Computed values

Cu7P (Fm-3m) / DFT (r2SCAN) / cell volume (32 atoms): 370.9 Å³
NdAsTe (I4/mmm) / DFT (PBE) / cell volume V (12 atoms): 326.5 Å³
AuSbAs (P213) / PBEsol+SOC / unit cell volume: 265.8 Å³ / number of atoms in the cell: 12
W2TaSi2C5 (P3m1) / SevenNet-l3i5 (machine-learned potential) / cell volume V: 121.6 Å³ / number of formula units Z: 1
HfW2N3 (P21/m) / HSEsol / unit-cell volume (12 atoms): 123.4 Å³
TmAgSn (P-62m) / DFT (r2SCAN) / volume of the conventional unit cell: 205.0 Å³ / number of atoms in the cell: 9 / volume per atom: 22.78 Å³
TiHfCN (R3m) / PET-OMAD-S (machine-learned potential) / unit-cell volume (hexagonal axes, 12 atoms): 128.8 Å³
Sr2Zn2SiN4 (P-1) / DFT (r2SCAN) / unit cell volume: 272.0 Å³ / number of atoms in the cell: 18
AgTlSiSe4 (I-4) / hybrid DFT (HSE06) / unit cell volume: 373.2 Å³ / number of atoms in the cell: 14
TmAu3 (Pmmn) / HSE06+D3 / volume of the unit cell: 145.6 Å³ / number of formula units Z: 2
Ti4InO3 (P63/mmc) / MACE-MPA-0 (machine-learned potential) / volume of the conventional unit cell (Z = 2): 192.8 Å³
Ba2HfNbO6 (P4/mmm) / DFT (PBE) / unit cell volume: 145.1 Å³ / number of atoms in the cell: 10
ThAuSn (P63mc) / DFT (r2SCAN) / unit cell volume: 151.4 Å³ / number of formula units Z: 2
BiSbTe3 (R3m) / PET-OMat-S+D3(BJ) (machine-learned potential) / unit cell volume (hexagonal axes, 15 atoms): 493.3 Å³
Cs4NaLi3Si2O8 (P1) / MACE-MPA-0 (machine-learned potential) / cell volume V (18 atoms): 315.1 Å³
CaMgCuS3 (P-62m) / PET-MAD-S 1.6 (machine-learned potential) / unit-cell volume: 248.4 Å³ / number of atoms in the cell: 12
KIF (I4/mmm) / DFT (r2SCAN) / volume of the unit cell: 333.3 Å³ / number of formula units Z: 4
Au2Ag2Ga (C2/c) / SG4 / unit-cell volume: 330.4 Å³ / number of atoms in the cell: 20
ZnAl2O4 spinel / hybrid DFT (HSE06) / volume of the conventional unit cell (56 atoms): 527.5 Å³ / volume per atom: 9.420 Å³
Pd3FeAg2 (P4/mmm) / BLYP / unit cell volume (6 atoms): 100.9 Å³ / volume per atom: 16.81 Å³
Al3P2As (Pmn21) / DFT (PBE) / volume of the unit cell: 260.5 Å³ / number of atoms in the cell: 12
ordered InSe0.75S0.25 (P63mc) / r2SCAN+rVV10 / unit-cell volume: 459.2 Å³ / number of atoms in the cell: 16
Ba2MnUO6 (Fm-3m) / DFT (r2SCAN) / unit-cell volume: 604.8 Å³ / number of atoms in the cell: 40
Tm6CoTe2 (P-62m) / DFT (r2SCAN) / unit cell volume (Z = 1): 226.4 Å³ / volume per atom: 25.16 Å³
Mg3PtSi3Ge2 (P-62m) / DFT (PBEsol) / volume of the conventional unit cell: 153.0 Å³ / number of atoms in the cell: 9 / volume per atom: 17.00 Å³
Cs6Te2SeS (P3) / DFT (PBEsol) / unit-cell volume: 450.9 Å³ / number of atoms in the cell: 10 / volume per atom: 45.09 Å³
AgRhCl4 (C2/m) / r2SCAN+rVV10 / volume of the unit cell (12 atoms): 261.0 Å³
nitratine (NaNO3) (R-3c) / PET-MAD-S 1.6 (machine-learned potential) / unit-cell volume (hexagonal axes, 30 atoms): 364.9 Å³
MoGe2 (Pnma) / DFT (r2SCAN) / conventional cell volume: 188.5 Å³ / number of formula units Z: 4
HfNbCSi (R3m) / optB88-vdW / unit cell volume (hexagonal axes, 12 atoms): 180.4 Å³ / volume per atom: 15.04 Å³
Bi2CoO5 (P-1) / r2SCAN+U+rVV10 / cell volume (32 atoms): 414.4 Å³
CsOH·4H2O (Cm) / r2SCAN+rVV10 / unit-cell volume: 309.9 Å³ / number of atoms in the cell: 30